Calculated properties

At the HSE12 level, HfPtPd2 (space group P4/mmm) shows an average DOS within approximately ±0.2 eV of the Fermi level of 0.079 states/eV per atom. According to DFT-LDA, Mo1 Ru2 Ti3 (space group P4/mmm) (on the lattice of Zr3MoRu2) has an average DOS within approximately ±0.2 eV of the Fermi level of 0.842 states/eV per atom. At the r²SCAN level, the (110) surface of NiCuAl2 (space group P4/mmm) (4.1 Å film) shows an average DOS within approximately ±0.2 eV of the Fermi level of 0.322 states/eV per atom. At the BEEF-vdW level, Cu3 Mo4 (space group Fmmm) (on the lattice of Mo4Ag3) shows an average DOS within approximately ±0.2 eV of the Fermi level of 0.822 states/eV per atom.